First-principles data

- SnBi4S7 [P-3m1]: LDA lowest zone-center optical phonon frequency (negative if imaginary) 22.23 cm^-1
- SrNi2P4 [Fddd]: r²SCAN unscreened free-carrier plasma energy ħω_p 2.88 eV, minimum unscreened ħω_p over polarizations 2.47 eV, lowest-energy plasmon 17.70 eV, solar absorptance of an opaque sample 55 %, luminous transmittance of a 10 nm thick film 34 %, energy width ΔE of the hyperbolic window 0.00 eV
- Sr3Mg2Cu2As4 [P-3m1, #164]: r²SCAN αe 0.770, Eb (electron polaron) 19 meV, m*_pol (electron) 0.73 m₀, Fröhlich α (holes) 0.568, hole polaron binding energy 14 meV, m* (hole polaron) 0.35 m₀
- Y6AsTe3S2 [C2/m, #12]: r2SCAN+rVV10 λ at the reflectance dip 420 nm, minimum reflectance of the dip 21 %
- CdGa4As4S [I-4, #82]: G₀W₀@r2SCAN (with r2SCAN's spin-orbit coupling added) computed lowest direct G₀W₀ quasiparticle gap including SOC 1.31 eV, computed direct QP gap minus fundamental QP gap (G_0W_0, SOC included) 0.00 eV
- Mg5Ag [Cm, #8]: r²SCAN lightness (L*) 95, CIELAB a* 0.00, CIELAB yellow-blue coordinate b* 0.00, C*ab 0.00
- La2Ru3Al [P6_3/mmc, #194]: r²SCAN μ0M 0.20 T, Fermi-level spin polarization -12 %
- AgZnAl6 [Amm2, #38]: r²SCAN mean Bader charge on silver atoms -1.01 e, mean Bader charge on zinc atoms -0.43 e, mean Bader charge on aluminum atoms 0.24 e
- TiVMo [P3m1, #156]: r²SCAN local magnetic moment on Ti -0.10 μB, local magnetic moment on V 0.65 μB, local magnetic moment on Mo -0.18 μB
- SnGeSSe3 [P21/m]: HSE06+D3 computed VBM–CBM gap 0.97 eV
- triclinic SmBO3, N(O), Wyckoff position 2i (0.38, 0.83, 0.8), at the chemical potential limit that most favours the defect: r2SCAN with HSE06 band edges defect formation energy E^f for a mid-gap Fermi level 1.43 eV
- DyNiGe [Pnma, #62]: r²SCAN Ge 4p electron count per atom (filled states) 3.2, DOS-weighted average of E − EF over occupied Ge 4p states -2.81 eV
- KCeCuCl6 [C2/c, #15]: r2SCAN+rVV10 local magnetic moment on Ce 0.70 μB, local magnetic moment on Cu -0.46 μB
- Co8Pt3 [C2/m, #12], (31-2) face: r²SCAN WF 5.02 eV
- Sc4PtCu3 [P4/mmm]: r²SCAN lightness (L*) 69, CIELAB a* 7, CIELAB yellow-blue coordinate b* 17, C*ab 18
- scheelite-type SrMoO4 [I41/a]: r2SCAN+rVV10 a 5.385 angstrom, c-axis lattice parameter 11.894 angstrom [lab value: a = 5.36, c = 11.94 Å (scheelite)]
- Be2SeS [P-4m2, #115], n-type carriers: r2SCAN + SOC S at carrier concentration 1e+18 cm⁻³ and T = 300 K -359 μV/K, S at carrier concentration 1e+19 cm⁻³ and T = 300 K -174 μV/K, S at carrier concentration 1e+20 cm⁻³ and T = 300 K -57 μV/K
- Zn5Te4Se [P3m1, #156]: r2SCAN+rVV10 computed VBM–CBM gap 1.03 eV
- Cu2Al3 [P-3m1, #164], (10-10) face, Al-terminated, with CuAl beneath: r²SCAN WF 4.42 eV
- Mn6GaGe [P-6m2, #187]: r²SCAN elastic shear modulus 64 GPa
- C15H18BrNO4S [P2_1, #4]: r2SCAN+rVV10 ΔEf -0.27 eV per atom
- MgO6H12I8 [P-1, #2]: r2SCAN+rVV10 Mg-site Vzz -0.158 ×10²¹ V/m², ηQ(Mg) 0.77, abs(CQ) for Mg 0.763 MHz, highest nuclear quadrupole resonance frequency of magnesium 0.210 MHz
- BaInAs [Pnma, #62]: r2SCAN+rVV10 volume 31.6 Å³/atom
- 1T-ZrS2, O(S), under the most favorable growth conditions for the defect: r2SCAN+rVV10 with HSE06 band edges defect formation energy E^f for a mid-gap Fermi level 0.70 eV
- NbSeCl3 [P2/c]: r2SCAN+rVV10 closest Se–Se contact distance 2.31 angstrom, NN Nb–Cl separation 2.36 angstrom
- Ta2Pd3 [I4/mmm]: r²SCAN D_calc 14.26 g/cm³, energy relative to competing phases 110 meV atom⁻¹, energy of cohesion 5.96 eV per atom, DOS at EF 0.59 per eV per atom
- La3YO6 [Ia-3, #206], (110) face: HSE06, as a correction to r2SCAN (remark: from the mean of two faces 0.8 eV apart) surface ionization potential from the HSE06 hybrid functional 5.07 eV, depth of the HSE06 conduction band minimum below the vacuum level 0.52 eV
- SnO [Pmn21], electrons: HSE06 + SOC S at carrier concentration 1e+18 cm⁻³ and T = 900 K -580 μV/K, S at carrier concentration 1e+19 cm⁻³ and T = 900 K -385 μV/K, S at carrier concentration 1e+20 cm⁻³ and T = 900 K -215 μV/K, S at carrier concentration 1e+21 cm⁻³ and T = 900 K -106 μV/K
- Sr3Mg2CoO6 [C2, #5]: r²SCAN maximum phonon frequency at Γ (simulation cell) 665.1 cm^-1, largest local spin magnetic moment μ_spin 2.423 μB, mixing energy relative to SrMgO2 and SrCoO2 in the P3121 structure -2.875 meV atom⁻¹
- purple plague (AuAl2) [Fm-3m, #225], +1.2% equibiaxial strain in (001): GGA-PBEsol lowest zone-center optical phonon frequency (negative if imaginary) 221.6 cm^-1
- MgZn4Se4Te [Cm, #8]: GGA-PBEsol lowest zone-center optical phonon frequency (negative if imaginary) 50.59 cm^-1
- Fe5Ga2Al [I4/mmm, #139]: r²SCAN imaginary part of the dielectric constant due to interband transitions at 3 eV 12, imaginary part of the dielectric constant due to interband transitions at 5 eV 8.0